{"compound": "CaSbO₂I", "space_group": "Cmmm, orthorhombic", "method": "DFT (r2SCAN)", "hole self-trapping energy [eV]": 0.01, "single-particle level of the hole polaron measured from the VBM [eV]": 0.61}